{"compound": "Er11Ni8Bi11", "space_group": "C2, #5", "method": "r2SCAN+rVV10", "volume of the unit cell [Å³]": 1397, "number of atoms in the cell": 60, "volume per atom [Å³]": 23.29}
{"compound": "ordered Ta0.8Nb0.2N", "space_group": "P-6m2, #187", "method": "LDA", "volume of the unit cell [Å³]": 105.4, "number of atoms in the cell": 10}
{"compound": "NbPd", "space_group": "P4/nmm", "method": "PBEsol", "volume of the unit cell [Å³]": 64.69, "number of atoms in the cell": 4}
{"compound": "Hf2ZnGa", "space_group": "Fm-3m, #225", "method": "PBEsol", "volume of the unit cell (16 atoms) [Å³]": 280.7}
{"compound": "Sc2ZrTiP4", "space_group": "P2/m", "method": "r2SCAN", "volume of the unit cell [Å³]": 142.6, "number of atoms in the cell": 8, "volume per atom [Å³]": 17.82}
{"compound": "InSbTe2", "space_group": "C2/m, #12", "method": "PBEsol", "volume of the unit cell (16 atoms) [Å³]": 580.0}
{"compound": "Sr6Ti2V3O16", "space_group": "I4/mmm, #139", "method": "SCAN", "volume of the unit cell (Z = 2) [Å³]": 644.2}
{"compound": "SnPb3O8", "space_group": "Immm, #71", "method": "PBE+D3", "volume of the unit cell (24 atoms) [Å³]": 344.2}
{"compound": "CaCuNiGa2", "space_group": "I-4m2, #119", "method": "PBEsol", "volume of the unit cell [Å³]": 168.4, "number of formula units Z": 2, "volume per atom [Å³]": 16.84}
{"compound": "Sn5Sb", "space_group": "Cm, #8", "method": "MACE-MPA-0 (machine-learned potential)", "volume of the unit cell (12 atoms) [Å³]": 341.6}
{"compound": "Co2Pt2Cu5", "space_group": "Imm2", "method": "EAM (force field)", "volume of the unit cell [Å³]": 212.2, "number of atoms in the cell": 18}
{"compound": "In2ScAlO6", "space_group": "P-6m2, #187", "method": "PBEsol", "volume of the unit cell [Å³]": 118.4, "number of atoms in the cell": 10}